Calculated properties

V5Al (space group #123) | r2SCAN | unit cell volume (6 atoms): 81.59 Å³ | volume per atom: 13.60 Å³
Li2CoGeO4 (space group #7) | r²SCAN+U | unit cell volume (Z = 2): 173.9 Å³
10H-SiC (space group P3m1) | GFN1-xTB (tight binding) | cell volume V: 225.8 Å³ | number of atoms in the cell: 20
Hf2TiS6 (space group #162) | rev-vdW-DF2 | volume of the conventional unit cell: 188.3 Å³ | number of formula units Z: 1 | volume per atom: 20.92 Å³
Ba2V2O5 (space group #123) | r2SCAN | unit cell volume: 125.5 Å³ | number of atoms in the cell: 9
Hf2GaBi3 (space group #115) | WC | volume of the conventional unit cell: 143.5 Å³ | number of formula units Z: 1 | volume per atom: 23.92 Å³
ScCu2Sn3 (space group #191) | r2SCAN | volume of the unit cell (Z = 1): 129.7 Å³
ZrCo6P4 (space group #187) | SevenNet-0 (machine-learned potential) | unit cell volume (Z = 1): 126.4 Å³
MnNi2Al4 (space group #166) | r²SCAN+rVV10 (remark: doubtful) | cell volume (hexagonal axes, Z = 3): 281.7 Å³
fcc nickel | r2SCAN | unit cell volume (4 atoms): 42.23 Å³
ZnCdTe2 (space group #115) | PBEsol | unit cell volume: 123.9 Å³ | number of formula units Z: 1 | volume per atom: 30.97 Å³
Ge5SSe2Te2 (space group R-3m) | PBEsol | volume of the conventional unit cell (hexagonal axes, 30 atoms): 678.0 Å³